formula, space group, theory, remark, result
tetragonal KAuC2, "P4/mmm, No. 123", r2SCAN meta-GGA, -, volume of the conventional unit cell (4 atoms) 93.88 Å³
rhombohedral HfSnPtSe6, "R3, No. 146", PET-OMat-S+D3(BJ) (machine-learned potential), doubtful: it relaxed to a cell whose proportions differ from the given one's by over 8%, conventional cell volume (hexagonal axes) 639.7 Å³; number of atoms in the cell 27
rhombohedral cesium niobate (CsNbO3), "R3m, No. 160", HSE06 hybrid DFT, -, "cell volume (hexagonal axes, Z = 3) 230.8 Å³"
monoclinic In2SnGeS4, "P2/m, No. 10", HSE06 hybrid DFT, -, conventional cell volume 177.7 Å³; number of atoms in the cell 8
Ca3RuInP4, Cmc21, r2SCAN meta-GGA, -, unit cell volume (108 atoms) 2346 Å³
orthorhombic V6WPd, "Cmmm, No. 65", MACE-MPA-0 (machine-learned potential), -, unit cell volume (16 atoms) 223.1 Å³
Sc2Co2AgZn5, P4/mbm, r2SCAN meta-GGA, -, unit cell volume (Z = 2) 304.0 Å³
orthorhombic MgZnO2, "Pmmn, No. 59", rigid-ion Morse (force field), -, conventional cell volume 148.6 Å³; number of atoms in the cell 16; volume per atom 9.288 Å³
hexagonal LiVTe2, "P63/mmc, No. 194", DFT-LDA, -, unit cell volume 161.1 Å³; number of atoms in the cell 8; volume per atom 20.13 Å³
TaNbCN, P63mc, DFT (PBEsol), -, cell volume 87.72 Å³; number of atoms in the cell 8; volume per atom 10.97 Å³
hexagonal Ba3InRu2O9, "P63/mmc, No. 194", r2SCAN meta-GGA, -, unit-cell volume (Z = 2) 423.6 Å³
cubic InZrCu4, "F-43m, No. 216", r²SCAN+rVV10, -, unit cell volume 345.0 Å³; number of atoms in the cell 24
Al6AsSb5, C2, HSE06 hybrid DFT, -, volume of the unit cell 676.3 Å³; number of formula units Z 2; volume per atom 28.18 Å³
cubic Al4AsP3, "P-43m, No. 215", GFN1-xTB (tight binding), -, volume of the conventional unit cell 171.4 Å³; number of atoms in the cell 8
orthorhombic Rb3I2Cl, "Cmcm, No. 63", HSE06 hybrid DFT, -, cell volume V (24 atoms) 1120 Å³
CsHP2O6, P-1, r2SCAN meta-GGA, -, conventional cell volume 319.8 Å³; number of formula units Z 2
tetragonal CsNaMg2P2, "P4mm, No. 99", r2SCAN meta-GGA, -, cell volume 163.2 Å³; number of formula units Z 1
Ba2LuO3Cl, P4/nmm, DFT (PBEsol), -, conventional cell volume 270.4 Å³; number of atoms in the cell 14
fluorite-type copper dialuminide, -, r2SCAN meta-GGA, -, unit cell volume 188.6 Å³; number of atoms in the cell 12
tetragonal InAlSb2, "P-4m2, No. 115", PET-OMat-S (machine-learned potential), -, conventional cell volume (4 atoms) 132.8 Å³
tetragonal Be15SnGe16P32, "P-4, No. 81", HSE06 hybrid DFT, -, volume of the conventional unit cell 1129 Å³; number of formula units Z 1
NaYIr4, F-43m, r2SCAN meta-GGA, -, cell volume (24 atoms) 415.7 Å³
CdI2-type germanium diiodide, -, HSE06 hybrid DFT, -, cell volume V (3 atoms) 121.9 Å³
cubic LuCu6N8, "Fm-3m, No. 225", r2SCAN meta-GGA, -, unit cell volume (60 atoms) 755.7 Å³
triclinic Ag3F8, "P-1, No. 2", r2SCAN meta-GGA, -, volume of the unit cell 166.4 Å³; number of formula units Z 1
orthorhombic Rb2PtTe2, "Immm, No. 71", r2SCAN meta-GGA, -, volume of the conventional unit cell (10 atoms) 353.9 Å³
monoclinic Pt2Ni2GeSi3, "Pm, No. 6", MACE-MPA-0 (machine-learned potential), -, cell volume V (8 atoms) 112.8 Å³
hexagonal TiW2C3, "P63/mmc, No. 194", DFT (PBEsol), -, unit cell volume (12 atoms) 120.5 Å³; volume per atom 10.04 Å³
Pt2Ga3, P-3m1, PET-MAD-S 1.6 (machine-learned potential), -, unit cell volume (5 atoms) 81.95 Å³
orthorhombic YAlSi, "Cmcm, No. 63", r2SCAN meta-GGA, -, unit cell volume (12 atoms) 235.0 Å³; volume per atom 19.58 Å³
tetragonal SrHfCoAs2, "I-4m2, No. 119", vdW-DF2, -, cell volume V (10 atoms) 233.6 Å³
rhombohedral KCu4Si2, "R-3m, No. 166", r²SCAN+rVV10, -, cell volume (hexagonal axes) 358.5 Å³; number of formula units Z 3; volume per atom 17.07 Å³